Simulation summary

r²SCAN's bands fitted to HSE06's (with spin-orbit coupling) predicts that tetragonal Al2SiTe (space group I-42d, #122) (temperature: 900, bands: hse06, doping: 19) has an Eg used (HSE06+SOC, < 0 for band overlap) of 1.39 eV.